DFT results

Formula, Symmetry, Case, Theory, Remark, Result
Cd5SeS4, "R3m, No. 160", "selenium antisite on the sulfur site (Se_S), at (0, 0, 0.25) on Wyckoff site 3a, growth optimized to form this defect", r2SCAN+rVV10 with HSE06 band edges, -, defect formation energy E^f for a mid-gap Fermi level 0.03 eV
SnCaO2S, "P4mm, No. 99", -, MACE-MPA-0 (machine-learned potential), without LO-TO splitting, highest-frequency Γ mode without LO–TO splitting 517 1/cm
Al2Cs2As2O7, "Imm2, No. 44", "(010) surface plane, top layer a half-occupied layer of Cs2O, then AlO, from the bulk band edges", r2SCAN, -, VBM depth below vacuum 4.51 eV
CaTe2O7, P3121, -, r2SCAN, -, cell volume per atom 13.2 Å³/atom
Ba6As2SeS, "P21/c, No. 14", -, r2SCAN+rVV10, -, cell volume per atom 38.9 Å³/atom
Sn2ZrHfS8, "C2/m, No. 12", -, r2SCAN, -, mh* (harmonic average over directions) 0.735 m0
SnZn2SiP4, "I-4, No. 82", "tin antisite on the zinc site (Sn_Zn), Wyckoff position 2a (0, 0, 0)", r2SCAN with HSE06 band edges, -, unpaired-spin count for q = +2 0.00; unpaired-spin count for q = +1 1; unpaired-spin count for q = 0 0.00
Sr4Bi2O, I4/mmm, -, r2SCAN shifted to the HSE06 gap + spin-orbit coupling, -, computed absorption threshold measured from the band-gap energy 0.24 eV; energy at which direct absorption first reaches 10 per micrometre 1.83 eV; direct absorption coefficient at 589 nm 14 per μm; theoretical maximum power conversion efficiency of a 0.5 μm thick solar cell from direct absorption 23.9 %
Ga2SrGe2O8, "P21/c, No. 14", "nitrogen substitutional on oxygen (N_O), Wyck. 4e, frac. coords [0.26, 0.63, 0.0]", r2SCAN with HSE06 band edges, further charges may be stable, unpaired-spin count for q = +3 0.00; unpaired-spin count for q = +2 1; unpaired-spin count for q = +1 2; unpaired-spin count for q = 0 1; unpaired-spin count for q = -1 0.00
Nb2Mn2Al, C2/m, "double counting: fixed, bands: pbesol, kelvin: 600", "PBEsol+DMFT at 600 K with a fixed double counting, paramagnetic", -, PM-state E_gap (DMFT) 0.0 eV; m*/m_band (DMFT) 1.78; DMFT Sommerfeld coefficient Cel/T per formula unit 22.2 mJ/(mol K²); largest PM-state long-lived site magnetic moment along one axis calculated with DMFT 1.08 μB; largest instantaneous local magnetic moment along one axis from DMFT 2.24 μB
Na3Cr2USe6, C2/m, -, r2SCAN, -, 3d-projected local density of states at the Fermi level per eV per chromium atom 0.16; 6d-projected local density of states at the Fermi level per eV per uranium atom 0.025; 5f-projected local density of states at the Fermi level per eV per uranium atom 0.35; 4p-projected local density of states at the Fermi level per eV per selenium atom 0.045
Ba2IrTaO6, Fm-3m, -, r2SCAN, -, Fröhlich polaron constant α of conduction electrons 1.52; binding energy of the electron polaron 98 meV; valence-band Fröhlich constant 2.80; binding energy of the hole polaron 185 meV
Bi3AsTe3, P21/m, -, HSE06 + spin-orbit coupling, -, "Seebeck coefficient along the maximum-conductivity direction at zero doping and T = 300 K -58 μV K⁻¹; Seebeck coefficient along the maximum-conductivity direction at zero doping and T = 600 K -83 μV K⁻¹; Seebeck coefficient along the maximum-conductivity direction at zero doping and T = 900 K -95 μV K⁻¹; S (undoped, second-best conducting axis, 300 K) -46 μV K⁻¹; S (undoped, second-best conducting axis, 600 K) -120 μV K⁻¹; S (undoped, second-best conducting axis, 900 K) -138 μV K⁻¹"
Ga3Mn2, "P4/m, No. 83", -, r2SCAN, -, modulus of elasticity in shear 58 GPa; modulus of elasticity 144 GPa
U3K4Si4O17, "C2/m, No. 12", -, r2SCAN+U shifted to the HSE06 gap, -, real part of the refractive index for E ∥ b at 589 nm 1.67; index of refraction for 589 nm light polarized perpendicular to the bc-plane 1.71; refractive index for 589 nm light polarised parallel to the c-axis 1.85
rock-salt HfN, -, "[001], [110] shear strain component = +3.6%", HSE06, -, wavenumber of the lowest-lying optical phonon at the Brillouin zone centre (negative if imaginary) 504.9 1/cm
β-Ga2O3, "C2/m, No. 12", aluminum-titanium pair (Al_Ga–Ti_Ga), PBE0, -, "association energy (Al_Ga[0] + Ti_Ga[+] -> (Al_Ga-Ti_Ga)[+], energy released on pairing) 0.01 eV; association energy (Al_Ga[0] + Ti_Ga[0] -> (Al_Ga-Ti_Ga)[0], energy released on pairing) 0.03 eV"
Zn2OS, "I-42d, No. 122", free holes, r2SCAN + spin-orbit coupling, -, maximum power factor divided by relaxation time at 300 K 10 ×10¹⁰ W/(m K² s); maximum power factor divided by relaxation time at 600 K 35 ×10¹⁰ W/(m K² s); maximum power factor divided by relaxation time at 900 K 59 ×10¹⁰ W/(m K² s)
La6P2N, "P21/c, No. 14", -, r2SCAN+rVV10, -, zz component of the P electric-field-gradient tensor in its principal axis system -1.82 ×10²¹ V/m²
CaB2O4, "P63, No. 173", -, r2SCAN, -, "B 2p orbital occupancy per atom 1.1; boron 2p band centre (filled states only, valence band top at zero) -5.61 eV; O 2p orbital occupancy per atom 5.0; oxygen 2p band centre (filled states only, valence band top at zero) -2.87 eV"
F-43m AlSb(110) on I-42d CuAlTe2(110), -, -, r2SCAN+rVV10 with HSE06 band edges, -, band offset VBM(AlSb) − VBM(CuAlTe2) 0.373 eV; band offset CBM(AlSb) − CBM(CuAlTe2) -0.184 eV
NiBSe3, "C2/m, No. 12", -, r2SCAN+rVV10 shifted to the HSE06 gap, -, computed absorption threshold measured from the band-gap energy 0.58 eV; energy at which direct absorption first reaches 10 per micrometre 1.23 eV; direct absorption coefficient at 589 nm 57 per μm; theoretical maximum power conversion efficiency of a 0.5 μm thick solar cell from direct absorption 7.7 %
InMnBr2F, "P4/mmm, No. 123", -, r2SCAN+U+rVV10, -, net magnetic moment μ 0.00 μB per atom
hexagonal NiMnGe, "P63/mmc, No. 194", -, r2SCAN, -, largest sphere-integrated spin magnetic moment 3.76 μB; energy of the lowest competing magnetic order relative to the lowest altermagnetic order -104 meV per magnetic atom